Simulation summary

crystal, space group, system, functional, result
Zr12TaIn3, P4/mmm, -, r²SCAN, indium 5p occupation number per atom 2.5; band center ε_5p − E_F of occupied In states -2.32 eV
Rb3DyTa2O8, "P-3m1, no. 164", -, r²SCAN, shortest Ta–O distance 1.80 Å; shortest Dy–O distance 2.27 Å; shortest Rb–O distance 2.64 Å
cubic Fe(110) on top of bcc Nb(110), -, -, r2SCAN+rVV10, ideal work of separation 4.80 J m-2; smallest cross-interface atomic separation 2.60 Å; Φ(film) − Φ(substrate) 0.30 eV
CdAlAsSe, "R3m, no. 160", calculated at 600 K, r2SCAN+rVV10, 50% thermal conductivity accumulation frequency at 100 nm grain size 74 cm^-1; 90% thermal conductivity accumulation frequency at 100 nm grain size 129 cm^-1
rutile GeO2, "P4_2/mnm, no. 136", Si_{Ge}-Si_{Ge} associate, HSE, magnetic moment (q = 0) 0 Bohr magnetons
Rb2Na2ZrTe4, "C222, no. 21", -, r2SCAN+SOC, E_g (r2SCAN+SOC) 1.92 eV
Ca4BiSbI2, "P2/m, no. 10", -, r2SCAN+rVV10, electron effective mass in a direction tilted 14 degrees from the c axis 0.40 mₑ; electron effective mass along [010] 0.41 mₑ; m_e* at 14° from the (100) plane normal 0.45 mₑ
chalcopyrite CuAlS2, "I-42d, no. 122", Mn_{Cu} defect, r2SCAN with HSE06 band edges, number of unpaired electrons (q = +1) 5; number of unpaired electrons (q = 0) 4